Simulation summary

At the r2SCAN level, Mo$_{2}$CoB$_{2}$ (Immm) shows a F$_{vib}$ including zero-point energy at 50 K of 66 meV atom⁻¹, a F$_{vib}$ including zero-point energy at 100 K of 65 meV atom⁻¹, a F$_{vib}$ including zero-point energy at 200 K of 58 meV atom⁻¹, a F$_{vib}$ including zero-point energy at 298 K of 43 meV atom⁻¹, a F$_{vib}$ including zero-point energy at 600 K of -39 meV atom⁻¹ and a F$_{vib}$ including zero-point energy at 1000 K of -203 meV atom⁻¹.

According to r2SCAN, Na2Cr2O7 (P-1) has a F$_{vib}$ including zero-point energy at 50 K of 71 meV atom⁻¹, a F$_{vib}$ including zero-point energy at 100 K of 68 meV atom⁻¹, a F$_{vib}$ including zero-point energy at 200 K of 54 meV atom⁻¹, a F$_{vib}$ including zero-point energy at 298 K of 33 meV atom⁻¹, a F$_{vib}$ including zero-point energy at 600 K of -66 meV atom⁻¹ and a F$_{vib}$ including zero-point energy at 1000 K of -252 meV atom⁻¹.

At the r²SCAN+rVV10 level, TcO3F (P21/c) shows a F$_{vib}$ including zero-point energy at 50 K of 75 meV atom⁻¹, a F$_{vib}$ including zero-point energy at 100 K of 73 meV atom⁻¹, a F$_{vib}$ including zero-point energy at 200 K of 62 meV atom⁻¹, a F$_{vib}$ including zero-point energy at 298 K of 44 meV atom⁻¹, a F$_{vib}$ including zero-point energy at 600 K of -46 meV atom⁻¹ and a F$_{vib}$ including zero-point energy at 1000 K of -218 meV atom⁻¹.

At the r²SCAN+rVV10 level, vacancy-ordered double perovskite cesium hexachlorotellurate(IV) (Fm$\bar{3}$m) shows a F$_{vib}$ including zero-point energy at 50 K of 21 meV atom⁻¹, a F$_{vib}$ including zero-point energy at 100 K of 14 meV atom⁻¹, a F$_{vib}$ including zero-point energy at 200 K of -15 meV atom⁻¹, a F$_{vib}$ including zero-point energy at 298 K of -55 meV atom⁻¹, a F$_{vib}$ including zero-point energy at 600 K of -221 meV atom⁻¹ and a F$_{vib}$ including zero-point energy at 1000 K of -502 meV atom⁻¹.